Calculations on Cs2AuHI6 (I4/mmm) with r²SCAN+rVV10 yield a mean atomic volume of 39.3 Å³ per atom.
With N12, we obtain for MnMg3Se4 (P-42m) a maximum site-projected spin moment of 4.191 Bohr magnetons.
Calculations on Ta4Nb3 (P6/mmm) (-3.6% biaxial strain in the (0001) plane) with DFT-PBEsol yield a wavenumber of the lowest-lying optical phonon at the Brillouin zone centre (negative if imaginary) of 93.16 cm⁻¹.
With r²SCAN+rVV10, we obtain for BaIn₂Se₄ (I422) (at 600 K) a median v_g (heat carriers, highest-κ direction) of 1.5 km/s and a median phonon lifetime (heat-carrying modes, κ_max direction) of 5.3 ps.